DFT results

trigonal Ga3NaN3H (P3m1), temperature: 300 by DFT (r2SCAN) -> largest principal value of the r2SCAN BTE lattice thermal conductivity tensor at 300 K 45.06 W/m-K, direction-averaged phonon thermal conductivity of the isotopically pure crystal at 300 K from the Boltzmann transport equation with r2SCAN 32.53 W/m-K, Γ_4ph/Γ_total of heat-carrying phonons at 300 K (r2SCAN, BTE) 9.6 %, phonon mean free path at which the normalized cumulative κ_L reaches 0.5 (BTE with r2SCAN, T = 300 K) 57.2 nm, κ_ph,a (300 K, r2SCAN BTE) 45.06 W/m-K, κ_L along b at 300 K (r2SCAN, phonon BTE) 45.06 W/m-K
monoclinic Mg4SiS6 (Cc) by DFT (r2SCAN) -> largest principal value of the r2SCAN BTE lattice thermal conductivity tensor at 300 K 1.39 W/m-K
tetragonal Au2SrO4 (I41/a) by DFT (r2SCAN) -> largest principal value of the r2SCAN BTE lattice thermal conductivity tensor at 300 K 16.84 W/m-K
rhombohedral Ga4CdAs4S (R3m) by r2SCAN+rVV10 -> largest principal value of the r2SCAN BTE lattice thermal conductivity tensor at 300 K 18.45 W/m-K, gain in phonon thermal conductivity at 300 K on removing isotope scattering (r2SCAN with a dispersion correction) 2.3 %
Lu2MoO6 (C2/c) by DFT (r2SCAN) -> largest principal value of the r2SCAN BTE lattice thermal conductivity tensor at 300 K 3.18 W/m-K
triclinic Nb2SiTe4 (P-1) by r2SCAN+rVV10 -> largest principal value of the r2SCAN BTE lattice thermal conductivity tensor at 300 K 18.59 W/m-K
rhombohedral Mg2TeSe (R3m) by r2SCAN+rVV10 -> largest principal value of the r2SCAN BTE lattice thermal conductivity tensor at 300 K 13.10 W/m-K
monoclinic ZnCd2AsI3 (Pm) by r2SCAN+rVV10 -> largest principal value of the r2SCAN BTE lattice thermal conductivity tensor at 300 K 0.79 W/m-K
MgCd3Sb8 (C222), temperature: 300 by r2SCAN+rVV10 -> largest principal value of the r2SCAN BTE lattice thermal conductivity tensor at 300 K 1.90 W/m-K, direction-averaged phonon thermal conductivity of the isotopically pure crystal at 300 K from the Boltzmann transport equation with r2SCAN 1.46 W/m-K, Γ_4ph/Γ_total of heat-carrying phonons at 300 K (r2SCAN, BTE) 14.0 %, phonon mean free path at which the normalized cumulative κ_L reaches 0.5 (BTE with r2SCAN, T = 300 K) 55.2 nm, κ_ph,a (300 K, r2SCAN BTE) 1.15 W/m-K, κ_L along b at 300 K (r2SCAN, phonon BTE) 1.30 W/m-K
orthorhombic SrSbO2Cl (Cmcm) by r2SCAN+rVV10 -> largest principal value of the r2SCAN BTE lattice thermal conductivity tensor at 300 K 9.63 W/m-K
2H-CuYO2 (P63/mmc) by DFT (r2SCAN) -> largest principal value of the r2SCAN BTE lattice thermal conductivity tensor at 300 K 27.86 W/m-K
trigonal Sn2Al7GeSiSb7 (P3m1) by r2SCAN+rVV10 -> largest principal value of the r2SCAN BTE lattice thermal conductivity tensor at 300 K 40.37 W/m-K
AlSbO4 (P21/c) by DFT (r2SCAN) -> largest principal value of the r2SCAN BTE lattice thermal conductivity tensor at 300 K 31.87 W/m-K, ratio of lattice thermal conductivity to coefficient of linear thermal expansion at 300 K (r2SCAN) 4.77 MW/m
orthorhombic InScS3 (Fddd), temperature: 300 by DFT (r2SCAN) -> largest principal value of the r2SCAN BTE lattice thermal conductivity tensor at 300 K 2.70 W/m-K, direction-averaged phonon thermal conductivity of the isotopically pure crystal at 300 K from the Boltzmann transport equation with r2SCAN 2.21 W/m-K, Γ_4ph/Γ_total of heat-carrying phonons at 300 K (r2SCAN, BTE) 7.5 %, phonon mean free path at which the normalized cumulative κ_L reaches 0.5 (BTE with r2SCAN, T = 300 K) 61.3 nm, κ_ph,a (300 K, r2SCAN BTE) 2.70 W/m-K, κ_L along b at 300 K (r2SCAN, phonon BTE) 2.28 W/m-K
β-B2O3 (Cmc21), temperature: 300 by DFT (r2SCAN) -> largest principal value of the r2SCAN BTE lattice thermal conductivity tensor at 300 K 117.59 W/m-K, direction-averaged phonon thermal conductivity of the isotopically pure crystal at 300 K from the Boltzmann transport equation with r2SCAN 112.51 W/m-K, Γ_4ph/Γ_total of heat-carrying phonons at 300 K (r2SCAN, BTE) 2.2 %, phonon mean free path at which the normalized cumulative κ_L reaches 0.5 (BTE with r2SCAN, T = 300 K) 163.7 nm, κ_ph,a (300 K, r2SCAN BTE) 117.59 W/m-K, κ_L along b at 300 K (r2SCAN, phonon BTE) 98.38 W/m-K [experiment: B2O3 (amorphous): thermal conductivity = 0.52 W/(m K) (298 K, hot-wire)]
Ge3P5 (C2/m), temperature: 300 by DFT (r2SCAN) -> largest principal value of the r2SCAN BTE lattice thermal conductivity tensor at 300 K 47.17 W/m-K, direction-averaged phonon thermal conductivity of the isotopically pure crystal at 300 K from the Boltzmann transport equation with r2SCAN 22.71 W/m-K, Γ_4ph/Γ_total of heat-carrying phonons at 300 K (r2SCAN, BTE) 10.2 %, phonon mean free path at which the normalized cumulative κ_L reaches 0.5 (BTE with r2SCAN, T = 300 K) 106.4 nm, κ_ph,a (300 K, r2SCAN BTE) 8.35 W/m-K, κ_L along b at 300 K (r2SCAN, phonon BTE) 47.17 W/m-K
rhombohedral AlZnSbTe (R3m) by DFT (r2SCAN) -> largest principal value of the r2SCAN BTE lattice thermal conductivity tensor at 300 K 16.13 W/m-K